First-principles data

In₅Ga₃S₈ (space group Cm) by SCAN+rVV10 (remark: doubtful: it includes the strain energy of another functional's geometry) → heat of formation -0.71 eV per atom